Calculated properties

r2SCAN run on hexagonal close-packed yttrium, 3 GPa finished: resistivity times mean free path, ρλ (in the basal plane) = 15.45 10⁻¹⁶ Ω m², resistivity times mean free path, ρλ (along c) = 6.124 10⁻¹⁶ Ω m²